Computed values

orthorhombic FeAl6(001)/orthorhombic Bi2O2S(110) contact / r2SCAN+rVV10 with HSE06 band edges (remark: this method failed a lab check: a barrier's change between two metals on one substrate) / electron barrier: -0.549 eV / hole barrier: 1.89 eV